Calculated properties

crystal & space group & method & net magnetization [μ_B/atom] \\
\hline
Ti2RhGa & P4/mmm & DFT-r2SCAN & 0.35 \\